compound	symmetry	case	method	remark	result
TiNbSi4	F222	-3.6% uniaxial strain along [010], other dimensions held	DFT-PBEsol	-	density of electronic states g(E) within roughly 0.2 eV on either side of the Fermi level 0.254 states/eV per atom; E_strained − E_unstrained 21.88 meV atom⁻¹; longitudinal stress in uniaxial tension (+) or compression (−) -14.25 GPa
magnesium orthogermanate (Mg₂GeO₄)	Imma, No. 74	uniaxial ε_[001] = +2%, ε⊥ = 0	hybrid DFT (HSE06)	-	lowest optical phonon frequency at Γ (imaginary shown as negative) 157.7 cm-1
Li2O	Fddd	-	hybrid DFT (HSE06)	-	calculated lowest direct bandgap 5.52 eV
NiRh₂Zn₄	I4/mmm, No. 139	-	DFT (r2SCAN)	-	absorption cross section per unit volume of a small sphere in water from 400 to 700 nm 22 μm²/μm³; absorption cross section per unit volume of a small sphere in water from 700 to 1350 nm 4.1 μm²/μm³
Ta₂Zn₃Al₁₄Si	C2/m, No. 12	-	DFT (r2SCAN)	-	modulus of elasticity in shear 28 GPa; elastic modulus 77 GPa
PtHgF6	R-3	+1.6% uniaxial strain along [0001], other dimensions held	DFT-PBEsol	-	E_strained − E_unstrained 0.005 meV atom⁻¹; longitudinal stress in uniaxial tension (+) or compression (−) 0.834 GPa
Ta₂WMo₂Si₃	Ibam, No. 72	-	DFT (r2SCAN)	-	DOS at EF 0.43 per eV per atom
Sn4GeS5	I4	-	DFT (r2SCAN)	-	m* of holes parallel to the (001) plane 0.29 m0; c-axis hole mass mh,c 0.55 m0
YZr₄Rh₅	P4/mmm, No. 123	-	DFT (r2SCAN)	-	real part of the dielectric function at 633 nm -1.8; imaginary permittivity ε″ at 633 nm 12
Pd₂₁Pb₂P₆	Fm3̄m, No. 225	H interstitial (Hᵢ)	OFR2	-	net spin moment change of the simulation cell after inserting one hydrogen atom 0.00 μB
lithium difluorophosphate (LiPO₂F₂)	C2/c, No. 15	-	r2SCAN shifted to the HSE06 gap	-	nb(589 nm) 1.38; index of refraction for a-polarized light (589 nm) 1.38; refractive index n for 589 nm light polarised normal to (001) 1.39
Ti₃Nb₃Au₂	R32, No. 155	-	hybrid DFT (HSE06)	doubtful: it includes the strain energy of another functional's geometry	E_f -0.28 eV/atom
HfTi₂Ni₃PdAs₄	Pm, No. 6	-	DFT (r2SCAN)	-	n(Hf 5d) per atom summed over filled states 3.3; occupied Hf 5d band center relative to the Fermi level -3.34 eV; n(Ti 3d) per atom summed over filled states 2.9; occupied Ti 3d band center relative to the Fermi level -2.30 eV; n(Ni 3d) per atom summed over filled states 8.9; occupied Ni 3d band center relative to the Fermi level -2.23 eV
Na₄MgGa₁₀Ge(N₃)₄N₁₂	Cmc2₁, No. 36	-	DFT (r2SCAN)	-	E_f -0.42 eV/atom
Zr₄C₂Te	R3̄m, No. 166	-	DFT (r2SCAN)	-	net magnetic moment μ 0.05 μB per atom
Pr3Si2O7Cl3	P21	-	DFT (r2SCAN)	-	second-order elastic constant C44 47.5 GPa; second-order elastic constant C55 51.8 GPa; second-order elastic constant C66 44.3 GPa; second-order elastic constant C15 -2.4 GPa; second-order elastic constant C25 3.5 GPa; second-order elastic constant C35 2.0 GPa